Computed values

When Ca3ZnGa [Cmcm, orthorhombic] is calculated with DFT-r2SCAN, the Ca-3d N(E_F) per eV per Ca atom is 0.47, the Zn-3d N(E_F) per eV per Zn atom is 0.008, the Ga-4s N(E_F) per eV per Ga atom is 0.018 and the Ga-4p N(E_F) per eV per Ga atom is 0.77.
We ran DFT-r2SCAN on Cu2Ga [P-62m, hexagonal] and found that its Cu-3d N(E_F) per eV per Cu atom is 0.098, its Ga-4s N(E_F) per eV per Ga atom is 0.063 and its Ga-4p N(E_F) per eV per Ga atom is 0.36.
When Y5Ni2Ge [I4/mcm, tetragonal] is calculated with DFT-r2SCAN, the Y-4d N(E_F) per eV per Y atom is 0.97, the Ni-3d N(E_F) per eV per Ni atom is 0.34, the Ge-4s N(E_F) per eV per Ge atom is 0.020 and the Ge-4p N(E_F) per eV per Ge atom is 0.25.
We ran DFT-r2SCAN on MnPd3Cu4 [I4/mmm, tetragonal] and found that its Mn-3d N(E_F) per eV per Mn atom is 0.23, its Pd-4d N(E_F) per eV per Pd atom is 0.35 and its Cu-3d N(E_F) per eV per Cu atom is 0.14.
We ran DFT-r2SCAN on ScZr2Zn6 [P6/mmm, hexagonal] and found that its Sc-3d N(E_F) per eV per Sc atom is 1.11, its Zr-4d N(E_F) per eV per Zr atom is 1.24 and its Zn-3d N(E_F) per eV per Zn atom is 0.017.
We ran DFT-r2SCAN on CoPd5Cu6 [Immm, orthorhombic] and found that its Co-3d N(E_F) per eV per Co atom is 0.53, its Pd-4d N(E_F) per eV per Pd atom is 0.17 and its Cu-3d N(E_F) per eV per Cu atom is 0.14.
We ran DFT-r2SCAN on Hf3Zr2Ge4 [P2_1/c, monoclinic] and found that its Hf-5d N(E_F) per eV per Hf atom is 0.83, its Zr-4d N(E_F) per eV per Zr atom is 0.83, its Ge-4s N(E_F) per eV per Ge atom is 0.009 and its Ge-4p N(E_F) per eV per Ge atom is 0.11.
We ran DFT-r2SCAN on Zr4PtCu [Cmmm, orthorhombic] and found that its Zr-4d N(E_F) per eV per Zr atom is 0.75, its Pt-5d N(E_F) per eV per Pt atom is 0.53 and its Cu-3d N(E_F) per eV per Cu atom is 0.12.
When V3WIr4 [Pmmm] is calculated with DFT-r2SCAN, the V-3d N(E_F) per eV per V atom is 1.23, the W-5d N(E_F) per eV per W atom is 0.67 and the Ir-5d N(E_F) per eV per Ir atom is 0.45.
When La2Pd3AgZn4 [P-4m2, tetragonal] is calculated with DFT-r2SCAN, the La-5d N(E_F) per eV per La atom is 0.99, the La-4f N(E_F) per eV per La atom is 0.11, the Pd-4d N(E_F) per eV per Pd atom is 0.17, the Ag-4d N(E_F) per eV per Ag atom is 0.059 and the Zn-3d N(E_F) per eV per Zn atom is 0.008.
We ran r2SCAN+rVV10 on Na3Pu2HfSe6 [C2/m, monoclinic] and found that its Pu-6d N(E_F) per eV per Pu atom is 0.26, its Pu-5f N(E_F) per eV per Pu atom is 2.30, its Hf-5d N(E_F) per eV per Hf atom is 0.74 and its Se-4p N(E_F) per eV per Se atom is 0.040.
We ran DFT-r2SCAN on YGaAl4 [Immm, orthorhombic] and found that its Y-4d N(E_F) per eV per Y atom is 0.55, its Ga-4s N(E_F) per eV per Ga atom is 0.092, its Ga-4p N(E_F) per eV per Ga atom is 0.26 and its Al-3p N(E_F) per eV per Al atom is 0.25.
When La2RuPN [P4/nmm, tetragonal] is calculated with DFT-r2SCAN, the La-5d N(E_F) per eV per La atom is 0.85, the La-4f N(E_F) per eV per La atom is 0.076, the Ru-4d N(E_F) per eV per Ru atom is 0.47, the P-3p N(E_F) per eV per P atom is 0.21 and the N-2p N(E_F) per eV per N atom is 0.13.
When Ag2Te (silver(I) telluride) [P42_12, tetragonal] is calculated with r2SCAN+rVV10, the Ag-4d N(E_F) per eV per Ag atom is 0.004, the Te-5s N(E_F) per eV per Te atom is 0.00 and the Te-5p N(E_F) per eV per Te atom is 0.018.
When Y2PdSe [Cmcm, orthorhombic] is calculated with DFT-r2SCAN, the Y-4d N(E_F) per eV per Y atom is 0.82, the Pd-4d N(E_F) per eV per Pd atom is 0.12 and the Se-4p N(E_F) per eV per Se atom is 0.071.
We ran DFT-r2SCAN on CaNiCuGa2 [I-4m2, tetragonal] and found that its Ca-3d N(E_F) per eV per Ca atom is 0.42, its Ni-3d N(E_F) per eV per Ni atom is 0.64, its Cu-3d N(E_F) per eV per Cu atom is 0.11, its Ga-4s N(E_F) per eV per Ga atom is 0.058 and its Ga-4p N(E_F) per eV per Ga atom is 0.52.